First-principles data

## Ti₂RuCN₂ (No. 44)
DFT-PBEsol results
remark: doubtful: it relaxed to a cell whose proportions differ from the given one's by over 8%
unit-cell volume: 116.1 Å³
number of atoms in the cell: 12